DFT results

Calculations on tetragonal intermetallic TiFe2Cr (No. 123) with PBEsol+SOC (remark: another spin order may be lower) yield a magnetic moment of 1.98 μB per formula unit.